Compound & Space group & Method & Temperature from which it is stable by SCPH in a potential corrected to r2SCAN [K] & Static frequency of the softest mode that doubles the cell at 300 K by SCPH in a potential corrected to r2SCAN [cm⁻¹] & Static frequency of the lowest optical mode at Γ at 300 K by SCPH in a potential corrected to r2SCAN [cm⁻¹] & Lowest static frequency in the superlattice at 300 K by SCPH in a potential corrected to r2SCAN [cm⁻¹] & Vibrational entropy at 300 K by SCPH in a potential corrected to r2SCAN [J/(mol K)] & Vibrational free energy at 300 K by SCPH in a potential corrected to r2SCAN [meV per atom] \\
\hline
Cu3ScSe3 & R-3 & self-consistent phonons (a learned potential corrected by r2SCAN, on DFT's structure as the potential relaxed it when warm) & 0.0 & 40 & 55 & 40 & 266.7 & -39.0 \\